DFT results

Formula & Space group & Theory & Result \\
\hline
RhSb3 & Im-3 & revPBE+D3 & volume of the conventional unit cell 782.4 Å³; number of atoms in the cell 32 \\
CuPN2 & I-42d & r²SCAN+D3(BJ) & cell volume V (Z = 4) 151.2 Å³ \\
Li2PtGa & P63/mmc & r2SCAN & cell volume V 125.6 Å³; number of atoms in the cell 8 \\
Fe$_2$Pd$_3$ intermetallic & No. 63 & r2SCAN & unit cell volume 283.4 Å³; number of atoms in the cell 20; volume per atom 14.17 Å³ \\
α-quartz GeO2 & P3121 & r2SCAN & unit cell volume 123.5 Å³; number of formula units Z 3 \\
VO (vanadium oxide) & No. 225 & r2SCAN & unit-cell volume (8 atoms) 79.36 Å³; volume per atom 9.920 Å³ \\
AlAsGaN & No. 156 & LDA & unit cell volume (4 atoms) 64.32 Å³; volume per atom 16.08 Å³ \\
Ge$_3$O$_8$Zn$_2$ & No. 15 & r2SCAN & conventional cell volume (52 atoms) 554.8 Å³ \\
PbO & Fm-3m & rev-vdW-DF2 & cell volume V (Z = 4) 142.7 Å³ \\
Cd$_3$InSbTe$_3$ & No. 160 & r²SCAN+rVV10 & volume of the unit cell (hexagonal axes) 834.2 Å³; number of formula units Z 3; volume per atom 34.76 Å³ \\
Y$_5$Sc$_3$Se$_8$ (yttrium scandium selenide) & No. 166 & r2SCAN & unit-cell volume (hexagonal axes, 48 atoms) 1084 Å³ \\
TiP2O6F2 & P-3 & SevenNet-l3i5+D3(BJ) (machine-learned potential) & cell volume V (Z = 1) 145.9 Å³ \\